Computed values

Task: estimate the DFT-r2SCAN result for 193Ir Mössbauer spectroscopy of La2CoIr in Amm2, no. 38.
Answer: isomer shift against Ir metal (Ir) 2.31 mm/s

Task: estimate the DFT-r2SCAN result for 193Ir Mössbauer spectroscopy of Mg2RhIrSn4 in Amm2, no. 38.
Answer: isomer shift against Ir metal (Ir) -0.27 mm/s